{"formula": "Hf4RuRh", "sg": "P4/mmm", "xc": "MS-B86bl", "unit cell volume [Å³]": 109.5, "number of atoms in the cell": 6, "volume per atom [Å³]": 18.25}